DFT results

hexagonal nickel nitride / r2SCAN meta-GGA / plasma frequency: 3.03 eV / root-mean-square Fermi velocity: 2.49 ×10⁵ m/s / ρ·λ: 14.7 ×10⁻¹⁶ Ω m² / min. plasma freq.: 2.56 eV / largest principal value of ωp: 3.81 eV / ρλ along the most favorable axis: 9.62 ×10⁻¹⁶ Ω m²
orthorhombic CuZn2Ga intermetallic [No. 63] / r2SCAN meta-GGA / plasma frequency: 6.84 eV / root-mean-square Fermi velocity: 9.21 ×10⁵ m/s / ρ·λ: 11.2 ×10⁻¹⁶ Ω m² / min. plasma freq.: 5.01 eV / largest principal value of ωp: 7.65 eV / ρλ along the most favorable axis: 9.37 ×10⁻¹⁶ Ω m²
cubic HfCoNiGa intermetallic [No. 216] / r2SCAN meta-GGA / plasma frequency: 3.52 eV / root-mean-square Fermi velocity: 5.85 ×10⁵ m/s / ρ·λ: 25.3 ×10⁻¹⁶ Ω m² / transport spin polarization: 98 %
orthorhombic bismuth copper tin sulfide BiCuSnS4 [No. 74] / r2SCAN meta-GGA / plasma frequency: 0.31 eV / root-mean-square Fermi velocity: 1.97 ×10⁵ m/s / min. plasma freq.: 0.26 eV / largest principal value of ωp: 0.37 eV / ρλ along the most favorable axis: 940 ×10⁻¹⁶ Ω m²
hexagonal barium yttrium technetium oxide Ba3YTc2O9 [No. 194] / r2SCAN meta-GGA / plasma frequency: 0.48 eV / root-mean-square Fermi velocity: 0.61 ×10⁵ m/s / ρ·λ: 151 ×10⁻¹⁶ Ω m² / min. plasma freq.: 0.09 eV / largest principal value of ωp: 0.59 eV / ρλ along the most favorable axis: 104 ×10⁻¹⁶ Ω m²
orthorhombic LaNi2Ga5 intermetallic [No. 71] / r2SCAN meta-GGA / plasma frequency: 4.98 eV / root-mean-square Fermi velocity: 7.12 ×10⁵ m/s / ρ·λ: 15.0 ×10⁻¹⁶ Ω m² / min. plasma freq.: 4.29 eV / largest principal value of ωp: 5.37 eV / ρλ along the most favorable axis: 12.6 ×10⁻¹⁶ Ω m²
tetragonal scandium zirconium gallium oxide Sc2ZrGaO [No. 123] / r2SCAN meta-GGA / plasma frequency: 3.67 eV / root-mean-square Fermi velocity: 3.60 ×10⁵ m/s / ρ·λ: 13.7 ×10⁻¹⁶ Ω m²
tetragonal potassium platinum boride KPt4B4 [No. 87] / r2SCAN meta-GGA / plasma frequency: 3.86 eV / root-mean-square Fermi velocity: 5.03 ×10⁵ m/s / ρ·λ: 18.0 ×10⁻¹⁶ Ω m² / min. plasma freq.: 3.54 eV / largest principal value of ωp: 4.44 eV / ρλ along the most favorable axis: 15.9 ×10⁻¹⁶ Ω m²
RuAl6 [Cmcm] / r2SCAN meta-GGA / plasma frequency: 3.29 eV / root-mean-square Fermi velocity: 4.77 ×10⁵ m/s / ρ·λ: 25.3 ×10⁻¹⁶ Ω m² / min. plasma freq.: 1.87 eV / largest principal value of ωp: 4.14 eV / ρλ along the most favorable axis: 17.3 ×10⁻¹⁶ Ω m²
tetragonal TaNb2In intermetallic [No. 123] / r2SCAN meta-GGA / plasma frequency: 3.55 eV / root-mean-square Fermi velocity: 4.22 ×10⁵ m/s / ρ·λ: 18.1 ×10⁻¹⁶ Ω m² / min. plasma freq.: 3.13 eV / largest principal value of ωp: 4.26 eV / ρλ along the most favorable axis: 12.4 ×10⁻¹⁶ Ω m²
L21 Zr2TiAl / r2SCAN meta-GGA / plasma frequency: 3.37 eV / root-mean-square Fermi velocity: 3.34 ×10⁵ m/s / ρ·λ: 15.5 ×10⁻¹⁶ Ω m² / transport spin polarization: -35 %
orthorhombic Sc4IrPt3 intermetallic [No. 47] / r2SCAN meta-GGA / plasma frequency: 6.50 eV / root-mean-square Fermi velocity: 7.63 ×10⁵ m/s / ρ·λ: 9.21 ×10⁻¹⁶ Ω m² / min. plasma freq.: 5.79 eV / largest principal value of ωp: 6.90 eV / ρλ along the most favorable axis: 8.26 ×10⁻¹⁶ Ω m²
Ba3Pd2Cu [Pnma] / r2SCAN meta-GGA / plasma frequency: 1.78 eV / root-mean-square Fermi velocity: 2.40 ×10⁵ m/s / ρ·λ: 39.9 ×10⁻¹⁶ Ω m² / min. plasma freq.: 1.69 eV / largest principal value of ωp: 1.83 eV / ρλ along the most favorable axis: 37.5 ×10⁻¹⁶ Ω m²
YSc3 [Cmcm] / r2SCAN meta-GGA / plasma frequency: 2.55 eV / root-mean-square Fermi velocity: 2.77 ×10⁵ m/s / ρ·λ: 22.2 ×10⁻¹⁶ Ω m² / min. plasma freq.: 2.05 eV / largest principal value of ωp: 3.32 eV / ρλ along the most favorable axis: 13.7 ×10⁻¹⁶ Ω m²
monoclinic Sc4Pd3Au2 intermetallic [No. 12] / r2SCAN meta-GGA / plasma frequency: 3.69 eV / root-mean-square Fermi velocity: 4.14 ×10⁵ m/s / ρ·λ: 16.1 ×10⁻¹⁶ Ω m² / min. plasma freq.: 3.48 eV / largest principal value of ωp: 3.88 eV / ρλ along the most favorable axis: 14.6 ×10⁻¹⁶ Ω m²
ZrRu3Al2 [P4/mmm] / r2SCAN meta-GGA / plasma frequency: 5.76 eV / root-mean-square Fermi velocity: 5.51 ×10⁵ m/s / ρ·λ: 9.43 ×10⁻¹⁶ Ω m² / min. plasma freq.: 5.53 eV / largest principal value of ωp: 5.87 eV / ρλ along the most favorable axis: 9.42 ×10⁻¹⁶ Ω m²
tetragonal AuZnIn4 intermetallic [No. 123] / r2SCAN meta-GGA / plasma frequency: 7.09 eV / root-mean-square Fermi velocity: 11.5 ×10⁵ m/s / ρ·λ: 11.8 ×10⁻¹⁶ Ω m² / min. plasma freq.: 7.02 eV / largest principal value of ωp: 7.13 eV / ρλ along the most favorable axis: 11.5 ×10⁻¹⁶ Ω m²
cubic palladium telluride Pd3Te [No. 225] / r2SCAN meta-GGA / plasma frequency: 5.91 eV / root-mean-square Fermi velocity: 7.43 ×10⁵ m/s / ρ·λ: 10.6 ×10⁻¹⁶ Ω m²
tetragonal Ca5AuGa4 intermetallic [No. 123] / r2SCAN meta-GGA / plasma frequency: 5.68 eV / root-mean-square Fermi velocity: 7.98 ×10⁵ m/s / ρ·λ: 12.9 ×10⁻¹⁶ Ω m² / min. plasma freq.: 4.94 eV / largest principal value of ωp: 6.02 eV / ρλ along the most favorable axis: 11.4 ×10⁻¹⁶ Ω m²
Ba7In(BO3)6 [R-3] / r2SCAN meta-GGA / plasma frequency: 0.37 eV / root-mean-square Fermi velocity: 0.43 ×10⁵ m/s / ρ·λ: 178 ×10⁻¹⁶ Ω m² / min. plasma freq.: 0.19 eV / largest principal value of ωp: 0.43 eV / ρλ along the most favorable axis: 135 ×10⁻¹⁶ Ω m²
orthorhombic TaW3 intermetallic [No. 71] / r2SCAN meta-GGA / plasma frequency: 6.47 eV / root-mean-square Fermi velocity: 8.87 ×10⁵ m/s / ρ·λ: 11.2 ×10⁻¹⁶ Ω m² / min. plasma freq.: 6.33 eV / largest principal value of ωp: 6.55 eV / ρλ along the most favorable axis: 10.7 ×10⁻¹⁶ Ω m²
tetragonal LaMg2InGa intermetallic [No. 107] / r2SCAN meta-GGA / plasma frequency: 3.49 eV / root-mean-square Fermi velocity: 6.20 ×10⁵ m/s / ρ·λ: 27.0 ×10⁻¹⁶ Ω m² / min. plasma freq.: 2.61 eV / largest principal value of ωp: 3.86 eV / ρλ along the most favorable axis: 23.6 ×10⁻¹⁶ Ω m²
tetragonal Ca2Pd4Ge3Si [No. 115] / r2SCAN meta-GGA / plasma frequency: 5.33 eV / root-mean-square Fermi velocity: 6.88 ×10⁵ m/s / ρ·λ: 12.2 ×10⁻¹⁶ Ω m² / min. plasma freq.: 3.63 eV / largest principal value of ωp: 6.00 eV / ρλ along the most favorable axis: 9.34 ×10⁻¹⁶ Ω m²
La5InGe2 [I4/mcm] / r2SCAN meta-GGA / plasma frequency: 1.27 eV / root-mean-square Fermi velocity: 1.50 ×10⁵ m/s / ρ·λ: 52.0 ×10⁻¹⁶ Ω m² / min. plasma freq.: 1.22 eV / largest principal value of ωp: 1.29 eV / ρλ along the most favorable axis: 50.7 ×10⁻¹⁶ Ω m²